Computed values

We ran r²SCAN+rVV10 on tetragonal CuAlTe<sub>2</sub> (I-42d) and found that its unit cell volume is 433.0 Å³ and its number of formula units Z is 4. We ran rVV10 on monoclinic HfSnS<sub>2</sub>Se<sub>2</sub> (C2/m) and found that its unit cell volume (Z = 2) is 301.5 Å³. When hexagonal TaP (P6<sub>3</sub>mc) is calculated with PET-MAD-S 1.6 (machine-learned potential) (remark: doubtful: it relaxed to a cell whose proportions differ from the given one's by over 8%), the unit cell volume (4 atoms) is 74.84 Å³ and the volume per atom is 18.71 Å³. We ran r2SCAN on MnRu2S6 (Pnnm) and found that its unit cell volume (18 atoms) is 270.4 Å³. We ran PET-MAD-S 1.6 (machine-learned potential) on Ti2VC2N (I4mm) and found that its unit cell volume (12 atoms) is 115.2 Å³. We ran r²SCAN+rVV10 on cubic ZrPtSn (F-43m) and found that its unit cell volume is 256.9 Å³, its number of formula units Z is 4 and its volume per atom is 21.41 Å³. We ran HSE06 on Cu3Si (I4/mmm) and found that its unit cell volume is 95.81 Å³ and its number of formula units Z is 2. When rhombohedral Pt<sub>2</sub>NiCuAl<sub>2</sub> (R3m) is calculated with AM05, the unit cell volume (hexagonal axes) is 287.7 Å³ and the number of formula units Z is 3. When Pb4MnSe4Te (I-4) is calculated with r2SCAN, the unit cell volume is 608.6 Å³ and the number of atoms in the cell is 20. When trigonal Zr<sub>3</sub>TiSb<sub>4</sub> (P3m1) is calculated with PBEsol, the unit cell volume is 186.6 Å³ and the number of formula units Z is 1. When rhombohedral NaInO<sub>2</sub> (R-3m) is calculated with r2SCAN, the unit cell volume (hexagonal axes, 12 atoms) is 148.4 Å³ and the volume per atom is 12.37 Å³. When hexagonal Sm<sub>6</sub>Os<sub>5</sub>Be<sub>7</sub> (P6<sub>3</sub>/mcm) is calculated with r2SCAN, the unit cell volume is 597.6 Å³ and the number of formula units Z is 2.